DFT results

Cs3AmF7 [Cm] by r²SCAN → distance to the next valence band of its spin 0.10 eV, distance to the valence top of the other spin 0.99 eV
orthorhombic PdRb3O2 [Pnnm] by r2SCAN+rVV10 → distance to the next valence band of its spin 0.00 eV
trigonal Ir2CaO6 [P-31m] by r²SCAN → distance to the next valence band of its spin 0.00 eV
K3Ca2NpSe6 [C2/m] by r2SCAN+rVV10 → distance to the next valence band of its spin 0.08 eV
rhombohedral MnCu2PbCl6 [R-3] by r2SCAN+U → distance to the next valence band of its spin 0.00 eV
orthorhombic IrAgLi2F8 [Cmmm] by r²SCAN → distance to the next valence band of its spin 0.25 eV
monoclinic CrCm2O6 [C2/c] by r²SCAN → distance to the next valence band of its spin 0.01 eV
PbHgPaBr6 [P-31c] by r2SCAN+rVV10 → distance to the next valence band of its spin 0.00 eV, distance to the valence top of the other spin 0.57 eV
BaMn2(PO4)2 [I41/acd] by r2SCAN+U → distance to the next valence band of its spin 0.07 eV
stannite SnMnCu2Se4 [I-42m] by r²SCAN → distance to the next valence band of its spin 0.01 eV
rhombohedral Gd4Ca3O9 [R3] by r²SCAN → distance to the next valence band of its spin 0.01 eV
orthorhombic SnZnCuO4 [Imma] by r²SCAN → distance to the next valence band of its spin 0.00 eV
cubic UCsS3 [Pm-3m] by r2SCAN+rVV10 → distance to the next valence band of its spin 0.00 eV
rhombohedral Co2S3O12 [R-3c] by r2SCAN+U → distance to the next valence band of its spin 0.14 eV
Fe2TcCl8 [C2/m] by r2SCAN+U+rVV10 → distance to the next valence band of its spin 0.20 eV
triclinic Ti2MnNa3S6 [P-1] by r²SCAN → distance to the next valence band of its spin 0.33 eV
trigonal Mn2CuTl3Cl8 [P-3m1] by r2SCAN+U+rVV10 → distance to the next valence band of its spin 0.02 eV
monoclinic AuUP2O8 [C2/m] by r2SCAN+U → distance to the next valence band of its spin 0.00 eV
hexagonal IrRuLaBa3O9 [P6_3mc] by r²SCAN → distance to the next valence band of its spin 0.00 eV
C4H9Br3FMnN [P21] by r2SCAN+rVV10 → distance to the next valence band of its spin 0.03 eV
orthorhombic PuKRb2O5 [Immm] by r²SCAN → distance to the next valence band of its spin 0.08 eV
Na3Sr2UO6 [C2/m] by r2SCAN+U → distance to the next valence band of its spin 1.48 eV, distance to the valence top of the other spin 1.41 eV
triclinic C4H12CuN8 [P-1] by r2SCAN+rVV10 → distance to the next valence band of its spin 0.07 eV
tetragonal PuCs2Br5Cl [I4mm] by r2SCAN+rVV10 → distance to the next valence band of its spin 0.02 eV